r2SCAN+rVV10 run on CrPSe4 in C2/m, 300 K finished: single-grain lattice thermal conductivity κl (a axis, 100 nm grain) = 4.5 W/m·K, b-axis lattice thermal conductivity of a single 100 nm grain = 2.9 W/m·K, single-grain lattice thermal conductivity κl (c axis, 100 nm grain) = 0.62 W/m·K